{"compound": "NiPbO3", "space_group": "No. 148", "method": "MACE-MPA-0 (machine-learned potential)", "volume of the unit cell (hexagonal axes) [Å³]": 482.3, "number of atoms in the cell": 30, "volume per atom [Å³]": 16.08}